First-principles data

| compound | space group | case | method | E_g of the adopted band structure in HSE06 with spin-orbit interaction [eV] |
|---|---|---|---|---|
| Be₂PbGeAs₄ | I-4, #82 | - | r2SCAN's bands fitted to HSE06's (with spin-orbit coupling) | 0.30 |
| GaAsO4 | I41md | temperature: 300, bands: hse06, carriers: electrons, doping: 19 | r2SCAN's bands fitted to HSE06's (with spin-orbit coupling) | 2.39 |